orthorhombic CsErCdTe3 in Cmcm / r2SCAN+rVV10 / electric field gradient Vzz at Cs: 3.51 ×10²¹ V/m² / electric field gradient asymmetry η at the cesium nucleus: 0.21 / absolute value of the nuclear quadrupole coupling constant of cesium: 0.291 MHz / highest zero-field quadrupole resonance frequency of the Cs nuclei: 0.062 MHz / electric field gradient Vzz at Cd: -5.00 ×10²¹ V/m² / electric field gradient asymmetry η at the cadmium nucleus: 0.44